Computed values

PdAuSn8 [#21], compare: mixture | DFT (PBEsol) | E_g (PBEsol): 0.00 eV
TaSCl3 [#2], compare: mixture | DFT (PBEsol) | E_g (PBEsol): 2.00 eV